PET-MAD-S 1.6+D3(BJ) (machine-learned potential) run on PCl3 [P63] finished: lowest q = 0 optical phonon frequency ν_opt (minus sign if imaginary) = 47.67 cm^-1
r2SCAN run on Zn16AgMg2 [R3m] finished: interband contribution to ε2 at 3 eV = 11, interband contribution to ε2 at 5 eV = 2.2
r²SCAN+rVV10 shifted to the HSE06 gap run on Cs2ReI4Cl2 [C2/m] finished: calculated excess of the optical onset over the energy gap = 0.22 eV, threshold energy for direct absorption of 10 per micrometer = 2.54 eV, direct absorption coefficient at 589 nm = 0.00 per μm, maximum theoretical PV efficiency for a 0.5-micrometer-thick absorber (direct absorption only) = 12.2 %
r²SCAN+rVV10 with HSE06 band edges run on Im-3m Cr(110) on a R-3m B6P(10-11) substrate (remark: this method failed a lab check: a barrier's change between two metals on one substrate) finished: electron injection barrier = 1.34 eV, hole injection barrier = 1.86 eV